When Ba₃AsP₂ (No. 189) is calculated with r²SCAN + SOC, the r2SCAN-calculated gap including spin-orbit effects is 0.81 eV.
When Y₃BiO₆ (No. 36) is calculated with r²SCAN + SOC, the r2SCAN-calculated gap including spin-orbit effects is 1.80 eV.
We ran r²SCAN + SOC on CH₇NO (No. 61) and found that its r2SCAN-calculated gap including spin-orbit effects is 5.71 eV.
When FrS2AtO8 (C2/m) is calculated with r²SCAN + SOC, the r2SCAN-calculated gap including spin-orbit effects is 3.01 eV.
When AgSbCl6 (C2/m) is calculated with r²SCAN + SOC, the r2SCAN-calculated gap including spin-orbit effects is 1.11 eV.
We ran r²SCAN + SOC on ZrGeSeS₃ (No. 36) and found that its r2SCAN-calculated gap including spin-orbit effects is 0.83 eV.
When CaCd(OH)₂Cl₂ (No. 156) is calculated with r²SCAN + SOC, the r2SCAN-calculated gap including spin-orbit effects is 3.99 eV.
We ran r²SCAN + SOC on Ca₃Rh₂Ge₃O₁₂ garnet and found that its r2SCAN-calculated gap including spin-orbit effects is 2.10 eV.
We ran r²SCAN + SOC on LiAlGeS4 (I-4) and found that its r2SCAN-calculated gap including spin-orbit effects is 3.07 eV.
We ran r²SCAN + SOC on potassium tetrasilicate (No. 176) and found that its r2SCAN-calculated gap including spin-orbit effects is 5.56 eV.
When C₈H₄ClN₂OTl (No. 14) is calculated with r²SCAN + SOC, the r2SCAN-calculated gap including spin-orbit effects is 2.56 eV.
When Na6P4O10·4H2O (P-1) is calculated with r²SCAN + SOC, the r2SCAN-calculated gap including spin-orbit effects is 4.07 eV.